Computed values

TiCoSi [P-62m, No. 189] / PET-OMat-S (machine-learned potential) / cell volume: 116.7 Å³ / number of atoms in the cell: 9